Task: estimate the r2SCAN+rVV10 shifted to the HSE06 gap result for C12H8N6 (space group P21/c).
Answer: n(589 nm) at 44° from c 1.69, refractive index n_b at 589 nm 1.93 and refractive index at 589 nm in a direction 46° from the a axis 2.29

Q: What does r2SCAN shifted to the HSE06 gap give for orthorhombic PrGaO3?
A: The n_a(589 nm) is 2.08, the refractive index n_b at 589 nm is 2.06 and the refractive index at 589 nm for light polarized along c is 2.10.

Q: What does r2SCAN+rVV10 shifted to the HSE06 gap give for C14H10Cl2N4 (space group C2/c)?
A: The refractive index n_b at 589 nm is 1.77, the n(589 nm) at 6° from c is 1.82 and the refractive index at 589 nm nearly normal to the bc plane is 2.06.

Task: estimate the r2SCAN shifted to the HSE06 gap result for CeRh2O5 (space group Pnma).
Answer: n_a(589 nm) 4.12, refractive index n_b at 589 nm 4.44 and refractive index at 589 nm for light polarized along c 3.93

Q: What does r2SCAN+U shifted to the HSE06 gap give for U3O8 (space group Cmcm, No. 63)?
A: The n_a(589 nm) is 2.21, the refractive index n_b at 589 nm is 2.33 and the refractive index at 589 nm for light polarized along c is 2.23.

Q: What does r2SCAN+U shifted to the HSE06 gap give for Ti2O3 (space group P-1, No. 2)?
A: The refractive index at 589 nm in a direction 58° from the a axis is 2.62, the refractive index at 589 nm in a direction 41° from the a axis is 2.88 and the n(589 nm) at 27° from c is 3.05.

Task: estimate the r2SCAN+rVV10 shifted to the HSE06 gap result for C16H14O7 (space group P-1).
Answer: refractive index at 589 nm in a direction 11° from the a axis 1.55, refractive index at 589 nm in a direction 30° from the b axis 1.89 and n(589 nm) at 47° from c 2.57

Task: estimate the r2SCAN shifted to the HSE06 gap result for CsRbIrF6 (space group P312, No. 149).
Answer: RI at 589 nm (polarization ⊥ c) 1.49 and refractive index at 589 nm for light polarized along c 1.47